Calculated properties

[r²SCAN] Sn₄Cd₃ZnAs₆Sb₂ (space group P1, #1): volume of the conventional unit cell = 466.7 Å³, number of atoms in the cell = 16, volume per atom = 29.17 Å³
[r2SCAN+U] FeZn₂O₃ (space group Cmc2₁, #36): volume of the conventional unit cell = 289.9 Å³, number of formula units Z = 4, volume per atom = 12.08 Å³
[rVV10] PbZnGe₄N₂ (space group P6̄m2, #187): volume of the conventional unit cell = 147.0 Å³, number of formula units Z = 1
[r²SCAN] BaCaAg2Te2F2 (space group P4mm): volume of the conventional unit cell = 184.1 Å³, number of atoms in the cell = 8, volume per atom = 23.01 Å³
[HSEsol] Rh₃Ta (space group I4/mmm, #139): volume of the conventional unit cell (Z = 4) = 224.1 Å³, volume per atom = 14.00 Å³
[r²SCAN] MoSnO₄ (space group I4₁md, #109): volume of the conventional unit cell = 283.8 Å³, number of formula units Z = 4, volume per atom = 11.83 Å³
[DFT-LDA] PdMn (space group Pm3̄m, #221) (remark: not the ground state): volume of the conventional unit cell = 27.78 Å³, number of formula units Z = 1
[GGA-PBEsol] marcasite-type NiAs₂: volume of the conventional unit cell = 96.34 Å³, number of atoms in the cell = 6
[revTPSS] Ag₂LaSrSb₂ (space group P3̄m1, #164): volume of the conventional unit cell (6 atoms) = 162.1 Å³
[HSE12s] InAgZr (space group P6₃/mmc, #194): volume of the conventional unit cell = 123.7 Å³, number of formula units Z = 2
[GGA-PBEsol] W₂AgYO₈ (space group C2/m, #12): volume of the conventional unit cell = 598.8 Å³, number of formula units Z = 4
[SevenNet-0 (machine-learned potential)] Co₂Ru₁₀MoTa₃ (space group I4/mmm, #139): volume of the conventional unit cell (32 atoms) = 463.1 Å³
[r²SCAN] AlGaLi₂O₄ (space group I4̄, #82): volume of the conventional unit cell = 166.0 Å³, number of atoms in the cell = 16, volume per atom = 10.38 Å³
[SOGGA11] Nb₄C₂PS (space group P6̄m2, #187): volume of the conventional unit cell = 109.1 Å³, number of formula units Z = 1, volume per atom = 13.64 Å³
[GGA-PBEsol] Be2GeSiP4 (space group I-4): volume of the conventional unit cell = 271.6 Å³, number of formula units Z = 2
[HSE] Pd3PtIn4 (space group Im-3m): volume of the conventional unit cell (Z = 2) = 280.3 Å³
[N12] NbO (space group Pm-3m): volume of the conventional unit cell (Z = 3) = 73.20 Å³, volume per atom = 12.20 Å³
[optB88-vdW] PdNbTa (space group P4/nmm, #129): volume of the conventional unit cell (6 atoms) = 102.7 Å³
[r²SCAN] InNaCs₂I₄ (space group P2/m, #10): volume of the conventional unit cell = 383.3 Å³, number of atoms in the cell = 8, volume per atom = 47.91 Å³
[r²SCAN] FeAgCl₃I (space group P1, #1): volume of the conventional unit cell = 188.2 Å³, number of formula units Z = 1
[PET-OMAD-S (machine-learned potential)] MgCdZn2Te4 (space group Pm): volume of the conventional unit cell = 246.6 Å³, number of formula units Z = 1
[r2SCAN+rVV10] MgGaNiRu (space group Pmmm, #47): volume of the conventional unit cell = 52.80 Å³, number of atoms in the cell = 4, volume per atom = 13.20 Å³
[DFT-LDA] Re₂C (space group P6₃/mmc, #194): volume of the conventional unit cell (6 atoms) = 67.38 Å³
[r²SCAN] Ni₃La₂P₄ (space group P4̄m2, #115): volume of the conventional unit cell (9 atoms) = 149.8 Å³
[vdW-DF] SnZrS₄ (space group P2/m, #10): volume of the conventional unit cell = 152.3 Å³, number of atoms in the cell = 6
[GGA-PBE] Al₂GaPd₂Pt (space group Cmmm, #65): volume of the conventional unit cell = 177.4 Å³, number of atoms in the cell = 12, volume per atom = 14.79 Å³
[r²SCAN] Zr₄InTe₈ (space group R3̄m, #166): volume of the conventional unit cell (hexagonal axes) = 1344 Å³, number of formula units Z = 3, volume per atom = 34.45 Å³
[r²SCAN] W₁₇Zn₁₈AgN₃₆ (space group P6̄m2, #187): volume of the conventional unit cell = 715.0 Å³, number of formula units Z = 1
[CHGNet 0.3.0 (machine-learned potential)] δ-WN: volume of the conventional unit cell = 20.80 Å³, number of atoms in the cell = 2
[GGA-PBEsol] ZnCdMg₂O₄ (space group P3m1, #156): volume of the conventional unit cell = 102.8 Å³, number of formula units Z = 1, volume per atom = 12.85 Å³
[RPBE] tetragonal HfSrO₃ (space group I4/mcm, #140): volume of the conventional unit cell (20 atoms) = 286.0 Å³
[PBE+U] BaAl2TiO6 (space group R32): volume of the conventional unit cell (hexagonal axes) = 332.3 Å³, number of formula units Z = 3